Boltzmann equation in the hybrid HSE06 predicts that SrSi₆N₈ in Imm2, no. 44 has a proportion of lattice thermal conductivity due to interband phonon tunnelling at 300 K (Boltzmann transport, HSE06) of 2.83 % and an average fractional linewidth Γ/ω at T = 300 K from the HSE06 phonon BTE of 0.99 %.